crystal, symmetry, system, functional, E_f [eV atom⁻¹]
TlCa₂SbO₆, P2₁/c, -, r2SCAN+rVV10, -2.22
ZnPt₂Se₃, P3̄m1, -, r²SCAN, -0.45
Y2SiS, I41/amd, -, DFT-LDA, -1.58
Cs₃AcSb₂O₆, P3̄m1, -, r2SCAN+rVV10, -2.18
Ca6Pd2Al, Immm, -, r²SCAN, -0.42
TaW₂Mo₅, I4/mmm, -, r²SCAN, -0.07
MgGaAlS₃Te, P1, -, PBEsol+D3(BJ), -0.97
Be35IrO36, P3m1, -, r²SCAN, -2.82
BaRhI₆, P1̄, NSP calculation, r²SCAN, -0.92
CaLa₂Sn₉, P4/mmm, -, r²SCAN, -0.49
Sr₂Y₃ScO₈, Pmn2₁, -, GGA-PBEsol, -3.42
LiBiSi₂O₆, R3, -, RPA@r2SCAN, -2.27
C₇H₆N₂, P2₁, -, rVV10, -0.05
Co₂GeTe₅, P2/m, -, r2SCAN+rVV10, -0.14
NbFeCoSi, F4̄3m, -, optB88-vdW, -0.34
Sc₅Rh₄Ag, P4/mmm, -, r²SCAN, -0.91